Within PBEsol, HfAuCu4 (space group F-43m) is found to have a Poisson's ratio (Hill average) of 0.307, a longitudinal speed of sound in a polycrystal of 4.666 km/s, a transverse speed of sound in a polycrystal of 2.462 km/s and an elastic Debye temperature of 344.7 K.

In the lab, CsI (Pm-3m) shows a Poisson's ratio of 0.268 (CsCl structure, polycrystal, 298 K, Voigt-Reuss-Hill average of single-crystal constants, from single-crystal elastic constants), a longitudinal speed of sound of 2.225 km/s (CsCl type, 286 K, Hill average of single-crystal elastic constants, ultrasonic pulse), a transverse speed of sound of 1.276 km/s (CsCl type, 286 K, Hill average of single-crystal elastic constants, ultrasonic pulse) and a Debye temperature of 102 K (from measurements near half the Debye temperature). B2 cesium iodide was studied in PBEsol, where its Poisson's ratio (Hill average) equals 0.243, its longitudinal speed of sound in a polycrystal equals 2.226 km/s, its transverse speed of sound in a polycrystal equals 1.297 km/s and its elastic Debye temperature equals 119.5 K.

TaFe3 (space group Fm-3m) was studied in r²SCAN, where its Poisson's ratio (Hill average) equals 0.321, its longitudinal speed of sound in a polycrystal equals 4.968 km/s, its transverse speed of sound in a polycrystal equals 2.550 km/s and its elastic Debye temperature equals 362.2 K.

Within HSE06, Rb2SiH6 (space group Fm-3m) (at the lattice parameters of Cs2SiH6) is found to have a Poisson's ratio (Hill average) of 0.186, a longitudinal speed of sound in a polycrystal of 2.867 km/s, a transverse speed of sound in a polycrystal of 1.780 km/s and an elastic Debye temperature of 226.0 K.

Within HSE06, ordered ScGa0.5Al0.5 (space group Fm-3m) is found to have a Poisson's ratio (Hill average) of 0.272.

FeCoB2 (space group Amm2) was studied in PBEsol, where its Poisson's ratio (Hill average) equals 0.302, its longitudinal speed of sound in a polycrystal equals 8.253 km/s, its transverse speed of sound in a polycrystal equals 4.394 km/s and its elastic Debye temperature equals 742.4 K.

Sr3MnFeO7 (space group Cmcm) was studied in PBEsol (remark: not the ground state), where its Poisson's ratio (Hill average) equals 0.254, its longitudinal speed of sound in a polycrystal equals 6.577 km/s, its transverse speed of sound in a polycrystal equals 3.775 km/s and its elastic Debye temperature equals 546.0 K.

Within HISS, ScHfMo4 (space group F-43m) is found to have a Poisson's ratio (Hill average) of 0.344, a longitudinal speed of sound in a polycrystal of 5.566 km/s, a transverse speed of sound in a polycrystal of 2.714 km/s and an elastic Debye temperature of 347.9 K.